First-principles data

Formula	Space group	System	Functional	Result
Y2ZnSi2	P4/mbm, no. 127	-	DFT-r2SCAN	Bader volume averaged over Y sites 16.1 Å³; Bader volume averaged over Zn sites 21.2 Å³; Bader volume averaged over Si sites 24.0 Å³
Ag2ScAlO4	P2/m, no. 10	3 + 3 superlattice	DFT-HSE06	electron band mass 0.54 m₀